Simulation summary

SrLu$_2$Y$_9$Zn$_2$S$_{10}$ [P4/nmm] by r2SCAN => total spin moment 0.00 μB/formula unit
NaRh$_2$O$_4$ [Fd-3m] by r2SCAN (remark: the magnetic order is undecided) => total spin moment 0.00 μB/formula unit
FeRhCoGa [F-43m] by optPBE-vdW => total spin moment 4.80 μB/formula unit
TlMnNpTe$_3$ [P2$_1$/m] by r2SCAN+rVV10 => total spin moment 0.00 μB/formula unit
BaGdGe2 [Cmcm] by PBEsol (remark: another spin order may be lower) => total spin moment 7.53 μB/formula unit
Co$_{10}$Ag$_3$Pd [Pm] by PBE (remark: another spin order may be lower) => total spin moment 17.22 μB/formula unit
Zr$_5$Nb$_7$N$_3$ [P4/mmm] by r2SCAN => total spin moment 0.00 μB/formula unit
Fe6GaGe [Fm-3m] by LDA (VWN) => total spin moment 13.27 μB/formula unit
Sc$_2$Rh$_4$PtB$_2$Te [P4/mbm] by PBEsol => total spin moment 0.00 μB/formula unit
Hf$_8$Ni$_9$Sn$_8$ [P-4m2] by r2SCAN => total spin moment 0.00 μB/formula unit
NpO3 [I4/mcm] by HSE06 => total spin moment 0.00 μB/formula unit
ZnNi$_2$Se$_3$ [P-3m1] by r2SCAN => total spin moment 0.00 μB/formula unit